Simulation summary

formula  space group  theory  E_coh (DMC) [eV per atom]
Ca1 I1 O2 Sb1  P21/m  diffusion Monte Carlo on cohesion (with LDA's fixed nodes)  4.33
dry ice (carbon dioxide)  -  diffusion Monte Carlo on cohesion (with LDA's fixed nodes)  5.73